DFT results

compound & space group & theory & remark & result \\
\hline
FeCoMn4 & No. 11 & PET-OMat-S (machine-learned potential) & doubtful: it relaxed to a cell whose proportions differ from the given one's by over 8% & unit cell volume (12 atoms) 132.7 Å³ \\
Pt2Cu2InSn & No. 107 & LDA & - & unit cell volume 193.7 Å³; number of atoms in the cell 12 \\
K2O8IBr & No. 119 & MACE-MPA-0+D3(BJ) (machine-learned potential) & - & conventional cell volume 450.5 Å³; number of formula units Z 2 \\
GaN & No. 194 & PBEsol & - & unit-cell volume 38.56 Å³; number of formula units Z 2; volume per atom 9.639 Å³ \\
Pd8AuIn2 & No. 71 & PBEsol & - & volume of the conventional unit cell (Z = 2) 356.6 Å³; volume per atom 16.21 Å³ \\
CsInTe2 & C2/c & r2SCAN+rVV10 & - & volume of the conventional unit cell 685.6 Å³; number of formula units Z 4; volume per atom 42.85 Å³ \\
InGa3S4 & No. 156 & rev-vdW-DF2 & - & unit cell volume 182.6 Å³; number of formula units Z 1 \\
Nb4Au & No. 69 & PET-OMAD-S (machine-learned potential) & - & cell volume V 346.9 Å³; number of formula units Z 4; volume per atom 17.35 Å³ \\
Zn2PtAg & No. 123 & PET-MAD-S 1.6 (machine-learned potential) & - & unit cell volume 59.85 Å³; number of atoms in the cell 4 \\
Ga2Al4N3As3 & No. 156 & r2SCAN+rVV10+SOC & - & unit cell volume 193.1 Å³; number of formula units Z 1 \\
MgSbSe2I & No. 12 & HSE06 & - & cell volume (Z = 4) 562.6 Å³ \\
CaMgP2S6 & No. 149 & PBE & - & unit cell volume (Z = 1) 269.0 Å³ \\
Eu2NbMoN4 & P2/m & PBE & - & volume of the unit cell (Z = 1) 100.6 Å³ \\
KIrSe2 & R-3m & r2SCAN+rVV10 & - & unit cell volume (hexagonal axes) 271.1 Å³; number of formula units Z 3 \\
BaLaS2F & No. 129 & PBEsol & - & volume of the conventional unit cell 251.3 Å³; number of atoms in the cell 10; volume per atom 25.13 Å³ \\
La6Sn2C & No. 225 & r2SCAN & - & volume of the conventional unit cell 1081 Å³; number of formula units Z 4 \\
SrSc2O4 & No. 63 & PBE0 & - & unit cell volume (Z = 4) 350.8 Å³; volume per atom 12.53 Å³ \\
Hg3Te2O4F4 & No. 2 & HSE06 & - & volume of the unit cell 276.8 Å³; number of atoms in the cell 13; volume per atom 21.29 Å³ \\
WS & No. 166 & r2SCAN+D4 & - & unit cell volume (hexagonal axes) 210.1 Å³; number of formula units Z 6 \\
Co3CrO6 & R3 & r2SCAN & - & volume of the unit cell (hexagonal axes) 262.5 Å³; number of formula units Z 3 \\
RuV3O8 & Cmmm & PET-OMat-S (machine-learned potential) & doubtful: it relaxed to a cell whose proportions differ from the given one's by over 8% & unit cell volume 250.6 Å³; number of atoms in the cell 24 \\
Hf2VRh & I41/amd & MACE-MPA-0 (machine-learned potential) & - & unit-cell volume (32 atoms) 563.4 Å³; volume per atom 17.61 Å³ \\
Zr2CS MAX phase & - & PBEsol & - & conventional cell volume (8 atoms) 119.8 Å³ \\
CsTlTaCl6 & P3m1 & PET-OMat-S (machine-learned potential) & - & cell volume V 293.2 Å³; number of atoms in the cell 9 \\
TlNiF6 & No. 148 & r2SCAN+rVV10 & - & conventional cell volume (hexagonal axes, 24 atoms) 304.6 Å³ \\
TiRuP4 & P2/m & HSE06 & - & unit-cell volume (Z = 1) 91.86 Å³; volume per atom 15.31 Å³ \\
V6WAl2 & No. 162 & r2SCAN & - & unit cell volume 126.7 Å³; number of atoms in the cell 9; volume per atom 14.08 Å³ \\
tetragonal SrC2 & No. 139 & r2SCAN & - & unit cell volume (Z = 2) 114.5 Å³; volume per atom 19.08 Å³ \\
GeCO4 & No. 5 & PBE & - & unit cell volume 347.4 Å³; number of atoms in the cell 24 \\
GeSi3O8 & No. 5 & rigid-ion Morse (force field) & - & unit cell volume 347.8 Å³; number of formula units Z 2 \\
cubic BaTiO3 & No. 221 & PET-OMat-S+D3(BJ) (machine-learned potential) & - & unit cell volume 64.32 Å³; number of formula units Z 1 \\
rhombohedral LaAlO3 & - & SevenNet-0 (machine-learned potential) & - & unit cell volume (hexagonal axes) 334.4 Å³; number of atoms in the cell 30 \\